Simulation summary

At the r2SCAN+U shifted to the HSE06 gap level, Lu3U2O10 (C2/m) shows an electronic contribution to the dielectric constant of 6.44, an optical birefringence (λ → ∞) of 0.673, a birefringence at 589 nm of 0.516, a photon energy at which the direct absorption coefficient reaches 1 μm⁻¹ of 1.76 eV, a calculated absorption onset energy minus bandgap of 0.15 eV and a photon energy at which the direct absorption coefficient reaches 10 μm⁻¹ of 1.77 eV.
At the DFT (r2SCAN) level, PtPd5As (P4/mmm) shows a density of states at the Fermi energy including spin-orbit interaction of 0.63 per eV per atom.
At the hybrid DFT (HSE06) level, AlNOF4 (Pbcm) shows a calculated energy gap of 4.82 eV.
According to DFT (r2SCAN), a (011)-oriented surface of ZrCrCuS4 (Imma) (outermost layer a half-occupied layer of Cr, subsurface Cu, from the bulk band edges) has a surface electron affinity χ of 4.60 eV.
At the DFT (r2SCAN) level, a (100)-oriented surface of Ga2Co3Fe (P4/mmm) (outermost layer a half-occupied layer of FeGa2, subsurface 3 Co) shows a μ_loc (topmost Fe atoms) of 3.11 μ_B.
According to DFT (r2SCAN), Zn2RaSi2O7 (Cmcm) has an electron effective mass of 0.40 m₀.
At the r2SCAN with HSE06 band edges level, a tin-site vacancy in Sn2MgO3 (Pnma) (site 4c at 0.36 0.25 0.83) shows an E(0/-1) - E_VBM of 0.04 eV, an E_CBM - E(0/-1) of 1.59 eV, an E(-1/-2) - E_VBM of 0.15 eV and an E_CBM - E(-1/-2) of 1.47 eV.
According to DFT (r2SCAN), Al2PbSi2O8 (C2/c) has an energy above the ground-state hull of 0.0 meV per atom, a cohesive energy E_c of 6.13 eV/atom, a density of 4.12 g/cm^3 and a heat of formation with spin-orbit effects included of -2.867 eV/atom. Experiment gives Al2PbSi2O8 (triclinic lead feldspar) a density of 4.093 g/cm³.
According to DFT (r2SCAN), BiAu10Ca (Pmmm) has an electric field gradient V_zz at Ca of 2.35 ×10²¹ V/m², an electric field gradient asymmetry η at the calcium nucleus of 0.05, a magnitude of C_Q(Ca) of 2.32 MHz, a highest ν_NQR(Ca) of 0.497 MHz, an electric field gradient V_zz at Bi of -19.9 ×10²¹ V/m² and an electric field gradient asymmetry η at the bismuth nucleus of 0.28.
At the r2SCAN with HSE06 band edges level, silver/zinc selenide (110) (remark: this method failed a lab check: a barrier's change between two contacts on one III–V crystal; this method failed a lab check: a barrier's change between two nitrides or other such compounds on Si or Ge) shows a barrier height Φ_Bn of 1.09 eV and a barrier height Φ_Bp of 1.20 eV. As measured, Ag on ZnSe has a Schottky barrier for electrons of 1.21 eV (300 K, n-type, highest reported value).
At the DFT (r2SCAN) level, RhNiNb6 (Pm-3) shows a ratio of absorption cross-section to particle volume for a small sphere suspended in water at wavelengths of 400 to 700 nm of 8.8 μm²/μm³ and a ratio of absorption cross-section to particle volume for a small sphere suspended in water at wavelengths of 700 to 1350 nm of 2.6 μm²/μm³.
According to DFT (r2SCAN), AlBe2CN (P3m1) has a magnetic moment per atom of 0.00 μB per atom.
According to DFT (r2SCAN), GaIn2Na3O6 (C2/m) has an average net Bader charge per Na atom of 0.87 e, an average net Bader charge per In atom of 1.88 e, an average net Bader charge per Ga atom of 1.93 e and an average net Bader charge per O atom of -1.38 e.
According to DFT (r2SCAN), YNi3/6H-SiC(000-1) has an areal energy density of the interface of 1.04 J/m^2.
According to DFT (r2SCAN), In6SrBa5 (Immm) has an electric field gradient V_zz at Sr of 2.88 ×10²¹ V/m², an electric field gradient asymmetry η at the strontium nucleus of 0.50, a magnitude of C_Q(Sr) of 21.2 MHz and a highest ν_NQR(Sr) of 3.47 MHz.
At the DFT (r2SCAN) level, a (191)-oriented surface of AlTi3GeSi4 (Cmcm) shows a surface formation energy of 1.62 J/m^2.